Simulation summary

formula  symmetry  system  method  total magnetic moment per atom [μB/atom]
Zr₂TlC MAX phase  -  -  r2SCAN  0.00
γ-TaON  -  -  r2SCAN  0.00
MoO₂Cl₂  Fmm2  -  r2SCAN  0.00
Cu₂Mg₃Ni₂O₈  C2/m  -  r2SCAN  0.00
Zr3Nb2N6  C2/m  -  r2SCAN  0.00
Cs₂Ag₂IBr₃  Pmma  -  r²SCAN+rVV10  0.00
Fe2NiP6  Pnnm  -  PBE  0.00
Pb2SiO4  Cm  -  r2SCAN  0.00
WOBr4  I4  -  r²SCAN+rVV10  0.00
TaGe₂  I4/mcm  -  r²SCAN+rVV10  0.00
NbVO₄  Cmmm  1:1 superlattice  PBE  0.30
(PH₃)(HF)₂  P1  -  r²SCAN+D4  0.00
LiMnNiSi  F4̄3m  -  r2SCAN  1.02
PbBi2Te2Se2  R-3m  -  optB86b-vdW  0.00
K₅NaO₂Cl₂  Amm2  -  r²SCAN+rVV10  0.00
Tl₂SrS₂  R3̄m  -  optB86b-vdW  0.00